BeZn8Cu15LaGe7S32 (space group P1) was studied in B3LYP, where its total spin moment per formula unit equals 0.00 μB. Ga2AgSi2AsP4 (space group P21) was studied in r2SCAN, where its total magnetic moment equals 0.00 μB/formula unit. Ru2Ge3 (space group P-4c2) was studied in r²SCANh, where its total spin moment per formula unit equals 0.00 μB. Within r2SCAN, ZrHfC (space group F-43m) is found to have a net moment of 0.00 μB/formula unit. BiLa2N (space group P4/nmm) was studied in optB86b-vdW, where its total spin moment equals 0.00 μB per formula unit. Within r2SCAN, TiF2 (titanium difluoride) (space group Fm-3m) (remark: other calculations of this phase find no net moment) is found to have a total spin moment of 2.00 μB per formula unit. Fe6O (space group P-31m) was studied in r2SCAN (remark: another spin order may be lower), where its magnetic moment equals 17.38 μB/formula unit. Within PBEsol+SOC, TiNb2Au9 (space group P-3m1) (remark: doubtful: a missing or small moment may come from starting with too little spin, or none) is found to have a net magnetic moment of 0.00 μB/formula unit.